At the PBEsol level, RuCoSi2 in P4/mmm shows a frequency of the lowest Γ-point optical mode (negative values denote imaginary frequencies) of 133.3 1/cm, an orientation-averaged linear thermal expansion coefficient α$_L$(300 K) of 10.53 ppm/K, an α$_{⊥c}$(300 K) of 13.94 ppm/K, an α$_c$ at 300 K of 3.725 ppm/K, a Grüneisen constant γ at 300 K of 2.472 and a C$_p$ at 300 K of 92.04 J/(mol K).
According to PBEsol, tetragonal Co$_2$ZrSi$_2$ in I4/mmm, #139 (external pressure of 20 GPa) has a frequency of the lowest Γ-point optical mode (negative values denote imaginary frequencies) of 208.0 1/cm, an orientation-averaged linear thermal expansion coefficient α$_L$(300 K) of 4.854 ppm/K, a Grüneisen constant γ at 300 K of 1.463, a C$_p$ at 300 K of 103.40 J/(mol K) and a S(298.15 K) of 100.00 J/(mol K).